First-principles data

Task: estimate the r²SCAN result for Bi2Ba2O5 in P2_1/c, No. 14.
Answer: shortest distance from O to its first shell of neighbours 2.071 Å and longest distance from O to its first shell of neighbours 2.265 Å

Task: estimate the r²SCAN result for Mg2Cd3ZnO6 in P2/m (-1.5% uniaxial strain along [010], other dimensions held) (remark: doubtful: the cell may not be fully relaxed).
Answer: shortest distance from O to its first shell of neighbours 1.914 Å and longest distance from O to its first shell of neighbours 2.533 Å